First-principles data

C8H12O2 (P21) was studied in hybrid DFT (HSE06), where its calculated minimum vertical gap between the valence and conduction bands equals 4.71 eV and its calculated fundamental gap including spin–orbit effects equals 4.66 eV.
GaLaCa$_{2}$S$_{5}$ (P2$_{1}$/m) was studied in DFT (r2SCAN), where its calculated minimum vertical gap between the valence and conduction bands equals 1.94 eV.
MoGaYO$_{6}$ (P2$_{1}$/c) was studied in DFT (r2SCAN), where its calculated minimum vertical gap between the valence and conduction bands equals 4.31 eV.
LiNbO3-type ScFeO$_{3}$ was studied in hybrid DFT (HSE06), where its calculated minimum vertical gap between the valence and conduction bands equals 4.08 eV.
Within r²SCAN+rVV10, ordered AgI$_{0.25}$Br$_{0.25}$Cl$_{0.5}$ (I-4) is found to have a calculated minimum vertical gap between the valence and conduction bands of 1.53 eV and a calculated fundamental gap including spin–orbit effects of 1.46 eV.
Within hybrid DFT (HSE06), TmNa$_{3}$Cl$_{6}$ (R-3) (remark: 4f levels left out) is found to have a calculated minimum vertical gap between the valence and conduction bands of 7.00 eV.
U$_{2}$CeBa$_{3}$O$_{9}$ (P3m1) was studied in r²SCAN+U, where its calculated minimum vertical gap between the valence and conduction bands equals 0.89 eV and its calculated fundamental gap including spin–orbit effects equals 0.43 eV.
Within r²SCAN+rVV10, ZrBi$_{2}$O$_{5}$ (P2$_{1}$/c) is found to have a calculated minimum vertical gap between the valence and conduction bands of 3.38 eV.